* orthorhombic CsCdZn3As3 (cesium cadmium zinc arsenide) (Pmm2): r²SCAN cell volume V (Z = 1) 196.7 Å³
* hexagonal Pa2NiSi3 (protactinium nickel silicide) (P-6m2): r²SCAN unit-cell volume (Z = 1) 107.5 Å³, volume per atom 17.91 Å³